MnPt3O6 in Cmmm, no. 65, neutral vacant oxygen site (3-fold site), simulation box of 30 atoms by r2SCAN meta-GGA (remark: not the ground state; doubtful: the moment doesn't fit the electron count, so bands are partly filled on this k-mesh) -> cell spin magnetic moment 13.81 Bohr magnetons, max. atomic spin moment ms 4.368 Bohr magnetons
SnGe12Si3 in Pm, In substituting for Ge (site 12 of 12), 1 in 24 by AM05 (remark: doubtful) -> cell spin magnetic moment 0.001 Bohr magnetons, max. atomic spin moment ms 0.000 Bohr magnetons
ScAlO3 perovskite in Pnma, Pb substituting for Sc, 1 in 8 by DFT-LDA -> cell spin magnetic moment 0.963 Bohr magnetons, max. atomic spin moment ms 0.264 Bohr magnetons
CuGeF6 in P-1, no. 2, neutral vacant copper site, simulation box of 32 atoms by DFT (PBEsol) -> cell spin magnetic moment 5 Bohr magnetons, max. atomic spin moment ms 1.058 Bohr magnetons
Ga6AlAs7 in R3, neutral As vacancy (site 1 of 3), 42-atom cell by DFT (PBEsol) (remark: doubtful) -> cell spin magnetic moment 0.241 Bohr magnetons, max. atomic spin moment ms 0.019 Bohr magnetons
K4Ta3NbO12 in Im-3m, no. 229, neutral vacant oxygen site (next to 1 Nb and 1 Ta), simulation box of 40 atoms by r2SCAN+rVV10 (remark: doubtful: the moment doesn't fit the electron count, so bands are partly filled on this k-mesh) -> cell spin magnetic moment 1.314 Bohr magnetons, max. atomic spin moment ms 0.155 Bohr magnetons
CuSiO3 in Pmma, no. 51, lithium-for-copper substitution, 1 out of 8 by r2SCAN+rVV10 (remark: not the ground state) -> cell spin magnetic moment 6 Bohr magnetons, max. atomic spin moment ms 0.701 Bohr magnetons
lanarkite-type Pb2MoO5, hydrogen-for-oxygen substitution (site 3 of 4), 1 out of 20 by r2SCAN meta-GGA -> cell spin magnetic moment 1 Bohr magnetons
Na2CaSnBr6 in R3, no. 146, magnesium-for-sodium substitution (site 2 of 2), 1 out of 6 by PBEsol+D3(BJ) -> cell spin magnetic moment 1 Bohr magnetons, max. atomic spin moment ms 0.702 Bohr magnetons
In3GaP3As in Amm2, no. 38, neutral gallium on the arsenic site, simulation box of 32 atoms by DFT (PBEsol) (remark: doubtful: the moment doesn't fit the electron count, so bands are partly filled on this k-mesh) -> cell spin magnetic moment 0.555 Bohr magnetons, max. atomic spin moment ms 0.062 Bohr magnetons
Rb2MnCl5Br in I4mm, neutral Mn vacancy, 36-atom cell by SCAN+rVV10 -> cell spin magnetic moment 9 Bohr magnetons, max. atomic spin moment ms 3.035 Bohr magnetons
Al2MnWO8 in Cmmm, no. 65, gallium-for-aluminum substitution, 1 out of 4 by r2SCAN meta-GGA -> cell spin magnetic moment 6 Bohr magnetons, max. atomic spin moment ms 2.604 Bohr magnetons
Li2MnSnSe4 in I-4, Cr substituting for Mn, 1 in 4 by DFT (PBEsol) -> cell spin magnetic moment 1 Bohr magnetons, max. atomic spin moment ms 4.139 Bohr magnetons
LiCa4B3N6 in Im-3m, Ge substituting for B, 1 in 6 by r2SCAN meta-GGA -> cell spin magnetic moment 1 Bohr magnetons, max. atomic spin moment ms 0.209 Bohr magnetons
NaAgMnTe2 in P3m1, no. 156, sulfur-for-tellurium substitution (next to 1 Ag and 3 Mn), 1 out of 12 by DFT-LDA (remark: not the ground state) -> cell spin magnetic moment 30 Bohr magnetons, max. atomic spin moment ms 4.675 Bohr magnetons
K2SO3 in P-3m1, no. 164, chlorine-for-oxygen substitution, 1 out of 18 by DFT (PBEsol) -> cell spin magnetic moment 1 Bohr magnetons, max. atomic spin moment ms 0.173 Bohr magnetons